Calculated properties

crystal  symmetry  system  functional  remark  result
RhHf3  P4/mmm  -  r2SCAN  -  modulus of rigidity 57.5 GPa; elastic modulus (E) 151 GPa; Poisson coefficient 0.31; crystallographic density Dx 13.6 g/cc; bulk modulus B 135 GPa; universal anisotropy index (5G_V/GR + KV/KR − 6) 0.20
ZrHf3C2N2  Cmmm  -  LDA  -  average volume per atom 12 Å³/atom
PrSn3  Pm-3m  -  r2SCAN  -  TCR at room temperature 0.34 % per K; ρ(77 K) 6.9 μΩ·cm; 300 K resistivity of a 8 nm line along the most conductive of the three axes 43 μΩ·cm; current-weighted electron mean free path at room temperature 3.5 nm; Drude scattering time τ at room temperature 3.0 fs; Wiedemann–Franz estimate of κe at room temperature 24 W m-1 K-1
Sr13Ni2  P-1  -  r2SCAN  -  average volume per atom 49 Å³/atom
Sn2PtLa2  C2/m  -  r2SCAN  -  modulus of rigidity 34.3 GPa; elastic modulus (E) 89.1 GPa; Poisson coefficient 0.30; crystallographic density Dx 8.58 g/cc; bulk modulus B 73.9 GPa; universal anisotropy index (5G_V/GR + KV/KR − 6) 0.31
MgS/GaAs on Hg0.3125Mg0.6875S(110)  -  -  HSE06 + spin-orbit coupling  this method failed a lab check: barrier for electrons  conduction band step from MgS to GaAs -0.691 eV
Mn4FeGa  C2/m  -  r2SCAN  -  energy change from FM to the most stable non-FM ordering -171.2 meV per magnetic atom
Ca4Se3S  P4/mmm  mobile electrons  HSE06 + spin-orbit coupling  -  thermopower at room temperature for a doping level of 1e+18 cm⁻³ -490 uV/K; thermopower at room temperature for a doping level of 1e+19 cm⁻³ -294 uV/K; thermopower at room temperature for a doping level of 1e+20 cm⁻³ -120 uV/K; thermopower at room temperature for a doping level of 1e+21 cm⁻³ -30 uV/K
Fe5Co6Ir  Cmmm  -  r2SCAN  -  ρλ figure of merit along the worst transport axis 19.1 ×10⁻¹⁶ Ω m²; charge-current spin polarization Pj 62 %
SrP6N12H4  Fmm2  -  r2SCAN  -  modulus of rigidity 65.8 GPa; elastic modulus (E) 162 GPa; Poisson coefficient 0.23; crystallographic density Dx 3.00 g/cc; bulk modulus B 99.6 GPa; universal anisotropy index (5G_V/GR + KV/KR − 6) 0.39
CeLiNaS3  P2_1/m  -  r2SCAN  -  effective hole mass 2° away from the [101] direction 0.76 m₀; mh* (∥ b) 3.8 m₀; effective hole mass 15° away from the [10−1] direction 13 m₀
NbS2Cl2  C2/m  -  r²SCAN+rVV10  -  formation energy from the elements -1.3 eV per atom
Cd2HgO3  Imm2  mobile electrons  r²SCAN + spin-orbit coupling  The undoped crystal's own electrons and holes change the coefficient by 10 μV/K or more up to 10¹⁹ per cm³ at 300 K, up to 10¹⁹ at 600 K and up to 10²⁰ at 900 K, and the second set's often at heavier doping and lower temperature too. Those values hang on the gap, and on giving electrons and holes the same relaxation time. r2SCAN usually makes a gap too narrow. HSE06 gives these bands a gap of 0.29 eV  thermopower at 900 K for a doping level of 1e+18 cm⁻³ -54 uV/K; thermopower at 900 K for a doping level of 1e+19 cm⁻³ -58 uV/K; thermopower at 900 K for a doping level of 1e+20 cm⁻³ -85 uV/K
Au3Pt2La  P6/mmm  -  r2SCAN  -  DOS(EF) (with SOC) 0.23 per eV per atom
MnGd2N3  Immm  -  r²SCAN shifted to the HSE06 gap  -  theoretical onset energy in excess of the band gap Eg 0.16 eV; direct absorption onset at α = 10 μm⁻¹ 1.35 eV; direct optical absorption coefficient α at λ = 589 nm 25 per μm; ideal solar conversion efficiency of a 0.5 micron thick PV cell without phonon-assisted absorption 27.6 %
dicobalt nitride  Pbcn  -  HSE06  -  theoretical band-gap energy 0.0 eV
Ni2Nb3Ta  Amm2  (100) biaxial strain, ε = -1.6%  PET-MAD-S 1.6 (machine-learned potential)  -  wavenumber of the lowest-lying optical phonon at the Brillouin zone centre (negative if imaginary) 104.5 1/cm
V5Sb  Cmmm  -  r2SCAN  -  modulus of rigidity 75.6 GPa; elastic modulus (E) 194 GPa; Poisson coefficient 0.28; crystallographic density Dx 7.19 g/cc; bulk modulus B 148 GPa; universal anisotropy index (5G_V/GR + KV/KR − 6) 0.17
a-TaLuScOx (Ta:Lu:Sc = 76:13:11)  -  -  r²SCAN with HSE06's shift  a learned potential made the glass  theoretical Tauc bandgap Eg 4.710 eV; refractive index n at λ = 633 nm 2.072
Fe4YGe2  P4_2/mnm  (100) slab, terminated by Ge over Fe  r2SCAN  -  outward relaxation of surface Ge atoms relative to the slab center 0.02 angstrom
Zn10Ni2Y  Fmmm  -  r2SCAN  -  Y-site Vzz -4.65 ×10²¹ V/m²; Y quadrupolar asymmetry parameter ηQ 0.24; Ni-site Vzz -1.53 ×10²¹ V/m²; Ni quadrupolar asymmetry parameter ηQ 0.59; abs(CQ) for Ni 5.98 MHz; Ni NQR frequency ν_NQR (highest line) 3.16 MHz
Al3AgAs2Se2  P-4m2  substitutional vanadium impurity at the Al site, Wyck. 2f, x/a = 0.5, y/b = 0.5, z/c = 0.26  r²SCAN with HSE06 band edges  further charges may be stable  ZPL energy for hole capture by the -1 charge state 1.40 eV; lattice relaxation energy for hole capture by the -1 charge state 0.25 eV; average phonon energy for hole capture in charge state -1 28 meV; lower-bound Huang-Rhys factor for capture of a hole by the defect with charge -1 9.3; classical activation barrier to radiationless hole capture at a centre of charge -1 1.28 eV; luminescence peak if a centre of charge -1 captures a hole radiatively 1.14 eV
HfAg4Te4  I-42m  -  r2SCAN  -  ordinary index of refraction no (E ⊥ c) 2.801; refractive index for light polarized along the c axis 2.802
Ir2Th5H8O6  I4/mmm  -  r²SCAN+rVV10  -  theoretical band-gap energy 0.0 eV